Computed values

| Crystal | Space group | Functional | Result |
|---|---|---|---|
| Ir-Cu compound IrCu3 | R-3m | r²SCAN | nearest neighbours (Cu–Cu) 2.51 Å; nearest neighbours (Ir–Ir) 2.62 Å |
| ordered Sr0.5Ca0.5Ga2 | Imm2 | r²SCAN | nearest neighbours (Ga–Ga) 2.64 Å; nearest neighbours (Ca–Ga) 3.08 Å; nearest neighbours (Sr–Ga) 3.15 Å |
| CaScPuO6 | P-31c | r²SCAN | nearest neighbours (Pu–O) 2.00 Å; nearest neighbours (Sc–O) 2.11 Å; nearest neighbours (Ca–O) 2.40 Å |
| Sr3Si2P4 | C2/c | r²SCAN+rVV10 | nearest neighbours (Si–P) 2.23 Å; nearest neighbours (Sr–P) 3.02 Å |
| LiNbO3-type ZnTiO3 | R3c | r²SCAN | nearest neighbours (Ti–O) 1.86 Å; nearest neighbours (Zn–O) 2.01 Å |
| Sr2GeSe4 | P21/m | r²SCAN+rVV10 | nearest neighbours (Ge–Se) 2.34 Å; nearest neighbours (Sr–Se) 3.11 Å |
| Sr-Bi compound Sr2Bi | I4/mmm | r²SCAN+rVV10 | nearest neighbours (Sr–Bi) 3.37 Å |
| BaLaMgTaO6 | F-43m | r²SCAN | nearest neighbours (Ta–O) 1.98 Å; nearest neighbours (Mg–O) 2.05 Å; nearest neighbours (Ba–O) 2.85 Å; nearest neighbours (La–O) 2.85 Å |
| Ag3Br2Cl4 | C2/m | r²SCAN+rVV10 | nearest neighbours (Br–Br) 2.35 Å; nearest neighbours (Ag–Cl) 2.43 Å |
| rubidium protactinium iridium oxide RbPaIrO6 | Imma | r²SCAN | nearest neighbours (Ir–O) 1.89 Å; nearest neighbours (Pa–O) 2.15 Å; nearest neighbours (Rb–O) 3.24 Å |
| RbNbOCl4 | C2 | r²SCAN+rVV10 | nearest neighbours (Nb–O) 1.75 Å; nearest neighbours (Nb–Cl) 2.38 Å; nearest neighbours (Rb–Cl) 3.26 Å |
| K3LiCr2O8 | P-3m1 | r²SCAN | nearest neighbours (Cr–O) 1.62 Å; nearest neighbours (Li–O) 2.20 Å; nearest neighbours (K–O) 2.60 Å |
| BaSrPt2Ga4 | Amm2 | r²SCAN | nearest neighbours (Pt–Ga) 2.57 Å; nearest neighbours (Ba–Pt) 3.17 Å; nearest neighbours (Sr–Pt) 3.17 Å |
| Rb2NaScAt6 | Fm-3m | r²SCAN+rVV10 | nearest neighbours (Sc–At) 2.96 Å; nearest neighbours (Na–At) 3.12 Å; nearest neighbours (Rb–At) 4.30 Å |
| magnesium zinc nitride Mg2ZnN2 | I4/mmm | r²SCAN | nearest neighbours (Zn–N) 1.82 Å; nearest neighbours (Mg–N) 2.15 Å |
| potassium indium selenide K2In2Se3 | C2/m | r²SCAN+rVV10 | nearest neighbours (In–Se) 2.65 Å; nearest neighbours (K–Se) 3.28 Å |
| V-Cu-Zn compound VCuZn6 | Amm2 | r²SCAN | nearest neighbours (Zn–Zn) 2.59 Å; nearest neighbours (Cu–Zn) 2.60 Å; nearest neighbours (V–Zn) 2.63 Å |
| Mg-Pd-Sn compound MgPdSn2 | Cmcm | r²SCAN | nearest neighbours (Pd–Sn) 2.79 Å; nearest neighbours (Mg–Pd) 2.87 Å |
| Ca2Mg2GeSi | P-6m2 | r²SCAN | nearest neighbours (Mg–Ge) 2.65 Å; nearest neighbours (Mg–Si) 2.65 Å; nearest neighbours (Ca–Si) 3.26 Å |
| Mg-Fe-Co compound MgFeCo | Imma | r²SCAN | nearest neighbours (Fe–Co) 2.44 Å; nearest neighbours (Mg–Co) 2.82 Å |
| CsCoUSe3 | P21/m | r²SCAN+rVV10 | nearest neighbours (Co–Se) 2.45 Å; nearest neighbours (U–Se) 2.84 Å; nearest neighbours (Cs–Se) 3.60 Å |
| tungsten chromium boride W2CrB2 | P4/mbm | r²SCAN | nearest neighbours (B–B) 1.89 Å; nearest neighbours (W–B) 2.31 Å; nearest neighbours (Cr–B) 2.33 Å |
| K3Mn2I2Cl5 | I4/mmm | r²SCAN+U+rVV10 | nearest neighbours (Mn–Cl) 2.52 Å; nearest neighbours (Mn–I) 2.86 Å; nearest neighbours (K–Cl) 3.35 Å |
| Sr-Mg-Zn compound Sr12MgZn6 | Im-3 | r²SCAN | nearest neighbours (Zn–Zn) 2.51 Å; nearest neighbours (Sr–Zn) 3.23 Å; nearest neighbours (Sr–Mg) 4.02 Å |